When C6H14Cl4CoP2 (P21/c) is calculated with r2SCAN+D3(BJ), the volume of the unit cell is 1223 Å³ and the number of formula units Z is 4.
When cubic ZnRa2TeO6 (#225) is calculated with DFT (PBEsol), the volume of the unit cell is 559.9 Å³, the number of atoms in the cell is 40 and the volume per atom is 14.00 Å³.